DFT results

lead indium oxide PbIn<sub>2</sub>O<sub>5</sub> [Cmcm] / r2SCAN / shear modulus μ 44 GPa / Young modulus 119 GPa
W2N3 [P63/mmc] / HSE06+D3(BJ) / average DOS within approximately ±0.2 eV of the Fermi level 0.271 states/eV per atom
ordered Mg<sub>0.2</sub>Cd<sub>0.2</sub>Zn<sub>0.6</sub>Te [R3m] / SG4 / computed minimum direct energy gap 1.107 eV
Ca-La-Rh-Sn compound CaLaRh<sub>4</sub>Sn<sub>2</sub> [P-6m2], tin-119 Mössbauer spectra / r2SCAN / δ(Sn) relative to CaSnO<sub>3</sub> or SnO<sub>2</sub> 1.65 mm/s / electric quadrupole splitting at the tin nucleus -1.34 mm/s / V<sub>zz</sub>(Sn) 16.1 ×10²¹ V/m² / (V<sub>xx</sub> − V<sub>yy</sub>)/V<sub>zz</sub> at the Sn site 0.00
barium platinum indium arsenide Ba<sub>2</sub>Pt<sub>6</sub>InAs [R-3m] / r2SCAN / cell volume per atom 23.1 Å³ per atom
Sc<sub>5</sub>Si<sub>3</sub>/GaN (000-1) Schottky contact / r2SCAN with HSE06 band edges (remark: this method failed its lab check) / n-type Schottky barrier height 0.93 eV / p-type Schottky barrier height 2.22 eV
Ba8IrPt3 [R-3m] / r2SCAN+rVV10 / imaginary dielectric function ε<sub>2</sub> (interband only) at 0.5 eV 31 / imaginary dielectric function ε<sub>2</sub> (interband only) at 0.75 eV 23 / imaginary dielectric function ε<sub>2</sub> (interband only) at 1 eV 15 / imaginary dielectric function ε<sub>2</sub> (interband only) at 1.25 eV 10 / imaginary dielectric function ε<sub>2</sub> (interband only) at 1.5 eV 9.4 / imaginary dielectric function ε<sub>2</sub> (interband only) at 2 eV 6.8
TaBO<sub>4</sub> [I4<sub>1</sub>/amd] / rev-vdW-DF2 / computed electronic band gap 3.55 eV
ordered Na<sub>2</sub>Cd<sub>0.5</sub>Zn<sub>0.5</sub>Si<sub>2</sub>O<sub>6</sub> [C2] / r2SCAN / a-axis hole mass m<sub>h</sub>,a 4.6 m_e / m<sub>h</sub>* along b 5.0 m_e / out-of-plane hole effective mass (⊥ ab) 22 m_e
Nb-Ni-Rh compound NbNi<sub>2</sub>Rh<sub>6</sub> [C2/m] / r2SCAN / resistivity–mean free path product along the worst axis 11.3 ×10⁻¹⁶ Ω m² / degree of transport spin polarisation -4 %
Cr2Co2NiPt3 [Fmmm] / PBEsol+DMFT / largest lasting magnetic moment of any d shell in the paramagnetic regime 2.670 μ_B / maximum instantaneous local moment of a d shell 3.192 μ_B
layered perovskite Sr<sub>2</sub>Nb<sub>2</sub>O<sub>7</sub> [Cmc2<sub>1</sub>] / r2SCAN / powder SHG coefficient 4.40 pm/V / largest nonlinear optical coefficient d with fundamental and second harmonic polarised in the same direction 7.03 pm/V / Miller's rule coefficient Δ 0.116 pm/V